Calculated properties

Y5Ge3 (space group P6_3/mcm, no. 193) by r2SCAN → V/N 25.2 Å³/atom